Computed values

formula  space group  system  theory  relative coherence contribution to the lattice thermal conductivity at 300 K (BTE, machine-learned potential) [%]  Γ_4ph/Γ_total of heat-carrying modes (300 K, BTE, ML potential) [%]  MFP below which phonons contribute 50% of κ_lat at 300 K (ML potential, BTE) [nm]  phonon thermal conductivity along a at 300 K from the BTE with MLIP force constants [W m-1 K-1]  lattice thermal conductivity κb at 300 K from BTE calculations with an ML potential [W m-1 K-1]  phonon thermal conductivity along the c axis at 300 K from the BTE with an ML potential [W m-1 K-1]
Ba2MgWO6  No. 225  temperature: 300  Boltzmann equation in PET-MAD, on a structure that the potential relaxed and DFT didn't  4.00  5.0  37.1  8.37  8.37  8.37
InPS  No. 198  temperature: 300  Boltzmann equation in PET-MAD, on a structure that the potential relaxed and DFT didn't  8.00  16.0  34.9  1.92  1.92  1.92